DFT results

compound & symmetry & system & theory & remark & result \\
\hline
Mn2OsSi & F-43m, #216 & on the lattice of Mn2FeSi & PBEsol+DMFT & - & maximum long-time d-shell magnetic moment in the paramagnetic phase 2.223 Bohr magnetons; largest instantaneous d-shell moment m_inst 2.656 Bohr magnetons \\
P63/mmc Nb4AlC3(0001) on Cmcm BaZnOS(010) & - & - & r2SCAN+rVV10 & - & shortest interatomic distance across the interface 2.52 angstrom; interface dipole 1.05 eV \\
interface between ScGe and diamond(001) & - & - & r2SCAN & - & interface energy 3.48 J/m² \\
Y3Ni6N & P21/m & - & r2SCAN & the magnetic order is undecided & largest site-resolved magnetic moment 0.09 Bohr magnetons; Js 0.02 T; absolute value of the spin polarization at EF 8 %; energy gain of the FM state over the most stable alternative spin configuration 1 meV per magnetic atom \\
Mg8Co & I4/mmm & - & r2SCAN+SOC & - & mL(Co) with spins along the c direction 0.079 Bohr magnetons; cobalt orbital moment m_orb for S ∥ a 0.067 Bohr magnetons \\
Na3CeSc3Se8 & R-3m, #166 & - & r2SCAN+rVV10 & - & calculated smallest direct band-gap energy Eg,dir 1.06 eV \\
Dy2OS2 & P21/c, #14 & Dy_{i} defect & r2SCAN with HSE06 band edges & further charges may be stable; 4f levels left out & (+3/+2) CTL above the VBM 2.17 eV; (+3/+2) CTL below the CBM 1.37 eV; (+2/0) CTL above the VBM 2.53 eV; (+2/0) CTL below the CBM 1.02 eV \\
Pmmn Cu3Sn(021)/R-3m Bi2Te3(0001) stack & - & - & r2SCAN+rVV10 & - & shortest interatomic distance across the interface 2.63 angstrom \\
SrLaAgTe2S & Cmcm & holes & r2SCAN+SOC & - & S (900 K, doping 1e+18 cm⁻³) 635 μV/K; S (900 K, doping 1e+19 cm⁻³) 445 μV/K; S (900 K, doping 1e+20 cm⁻³) 257 μV/K; S (900 K, doping 1e+21 cm⁻³) 107 μV/K \\
HgSnS & P3m1, #156 & - & r2SCAN+rVV10 & - & convex hull distance ΔE_hull 133 meV/atom; E_coh per atom 2.64 eV per atom; ρ 6.76 g/cm³; E_form (SOC) -0.184 eV per atom \\
Ag2Cr3NbS8 & C2, #5 & - & r2SCAN & - & B0 84 GPa \\
InGaSTe & P-3m1 & sheet, 1 layer & MACE-MPA-0+D3(BJ) (machine-learned potential) & - & cleavage energy Ecl 0.4 J/m² \\